Calculated properties

| compound | symmetry | method | remark | alloy formation enthalpy from the R3m parent compounds MgSe and MgS [meV/atom] |
|---|---|---|---|---|
| Mg3Se2S | Pm, monoclinic | AM05 | doubtful: it includes the strain energy of another functional's geometry | 6.193 |